Compound  Symmetry  Method  Overall share of the valence edge's spins on one axis in HSE06 [%]  Valley splitting of the valence edge in HSE06 [meV]
TlPbBO3  P3  HSE06 with spin-orbit coupling  50  0.000